PBE0 gives the Al_Si–Si_N complex in β-Si3N4 a binding energy E_b (Al_Si⁰ + Si_N²⁺ -> (Al_Si-Si_N)²⁺, positive = bound) of 2.76 eV, a binding energy E_b (Al_Si⁻ + Si_N⁺ -> (Al_Si-Si_N)⁰, positive = bound) of -0.04 eV and a binding energy E_b (Al_Si⁻ + Si_N⁻ -> (Al_Si-Si_N)²⁻, positive = bound) of -1.02 eV.
DFT-r2SCAN predicts that C on O's site next to interstitial Cu in α-Al2O3 [R-3c] (remark: C_O–Cu_i(+7) may not be converged; the host may rearrange around C_O–Cu_i(+7); C_O(+4) may not be converged; a level of C_O–Cu_i may be missing) has a binding energy E_b (C_O⁴⁺ + Cu_i³⁺ -> (C_O-Cu_i)⁷⁺, positive = bound) of -2.40 eV.
DFT-r2SCAN predicts that the Li_Zn–H_i complex in Ga1 In1 O4 Zn1 [P2/m] (an ordered alloy) has a binding energy E_b (Li_Zn⁻ + H_i⁺ -> (Li_Zn-H_i)⁰, positive = bound) of 0.89 eV.
DFT-HSE06 predicts that the Cd_Ga–Li_Ga complex in Ga1 N1 has a binding energy E_b (E_F at midgap, positive = bound) of -0.56 eV and a binding energy E_b (E_F at the CBM, positive = bound) of -0.95 eV.
DFT-HSE06 predicts that Cl on Te's site next to a vacancy of Te in zinc-blende CdTe [F-43m] (remark: the host may rearrange around Cl_Te–v_Te(+1)) has a binding energy E_b (Cl_Te⁺ + V_Te⁰ -> (Cl_Te-V_Te)⁺, positive = bound) of 0.36 eV.
PBE0 gives F on O's site next to a vacancy of Sn in rutile SnO2 [P42/mnm] (remark: F_O–v_Sn can rearrange into a lower defect; v_Sn(-4) may not be converged; v_Sn can rearrange into a lower defect) a binding energy E_b (F_O⁺ + V_Sn⁴⁻ -> (F_O-V_Sn)³⁻, positive = bound) of 2.77 eV.
DFT-HSE06 predicts that the F_C–Ge_Si complex in 4H-SiC has a binding energy E_b (F_C³⁺ + Ge_Si⁰ -> (F_C-Ge_Si)³⁺, positive = bound) of 0.17 eV, a binding energy E_b (F_C⁺ + Ge_Si⁰ -> (F_C-Ge_Si)⁺, positive = bound) of 0.55 eV, a binding energy E_b (F_C⁰ + Ge_Si⁰ -> (F_C-Ge_Si)⁰, positive = bound) of 0.54 eV and a binding energy E_b (F_C⁻ + Ge_Si⁰ -> (F_C-Ge_Si)⁻, positive = bound) of 0.58 eV.
DFT-HSE06 gives the As_B–C_As complex in zincblende BAs (remark: As_B–C_As(+1) can rearrange into a lower defect; As_B–C_As can rearrange into a lower defect) a binding energy E_b (As_B²⁺ + C_As⁻ -> (As_B-C_As)⁺, positive = bound) of 1.91 eV.